We ran PBEsol on CsPSSe₂ [No. 71] and found that its unit cell volume is 636.6 Å³ and its number of atoms in the cell is 20.

When Pb₂UO₅ [No. 71] is calculated with HSE06+D3, the unit cell volume (16 atoms) is 256.5 Å³ and the volume per atom is 16.03 Å³.

We ran r2SCAN+SOC on ordered Sc₂SnTe₀.₂₅Se₀.₇₅ [No. 166] and found that its unit cell volume (hexagonal axes) is 1139 Å³ and its number of atoms in the cell is 48.

We ran SevenNet-l3i5 (machine-learned potential) on TaMoCr₂C₂ [No. 6] and found that its unit cell volume (Z = 1) is 70.38 Å³.

When B20 cobalt monosilicide is calculated with PBEsol, the unit cell volume (Z = 4) is 85.12 Å³.

When Cs2PbF6 [P-3m1] is calculated with HSEsol, the unit cell volume is 175.4 Å³ and the number of formula units Z is 1.

When cubic barium stannate [No. 221] is calculated with optB88-vdW, the unit cell volume (Z = 1) is 74.40 Å³.

We ran r2SCAN+rVV10 on Ba₄Bi₂S [No. 12] and found that its unit cell volume (Z = 2) is 564.8 Å³.